[r2SCAN] LaBiAl2O6 (space group R3, no. 146), +3% biaxial strain in the (0001) plane, other dimensions held (remark: doubtful): ne − no = -0.055
[r2SCAN] UMo13P9 (space group P-6m2): mean Bader charge on uranium atoms = 1.36 e, mean Bader charge on molybdenum atoms = 0.61 e, mean Bader charge on phosphorus atoms = -1.04 e